Computed values

Calculations on Mn₅Ge₃ [P6₃/mcm] with r²SCAN yield a cell volume V (Z = 2) of 224.0 Å³.
With rVV10, we obtain for Pb₅SnO₆ [Pm] a cell volume V (Z = 1) of 245.2 Å³.
Calculations on AuBI4 [P-42c] with r2SCAN+rVV10 yield a cell volume V of 418.2 Å³, a number of formula units Z of 2 and a volume per atom of 34.85 Å³.
Calculations on TaNbS [P4/nmm] with r2SCAN+rVV10 yield a cell volume V of 203.9 Å³ and a number of formula units Z of 4.
With r2SCAN+U, we obtain for Cs₂HgPuBr₆ [Pmmn] a cell volume V of 940.0 Å³ and a number of atoms in the cell of 20.
Calculations on Mg2GeO4 [Fd-3m] with r²SCAN yield a cell volume V (Z = 8) of 559.9 Å³ and a volume per atom of 9.998 Å³.
Calculations on bütschliite K₂Ca(CO₃)₂ with r2SCAN+rVV10 yield a cell volume V (hexagonal axes) of 441.9 Å³ and a number of atoms in the cell of 33.
With PBE, we obtain for SrPbCrNbO6 [F-43m] a cell volume V (Z = 4) of 505.3 Å³.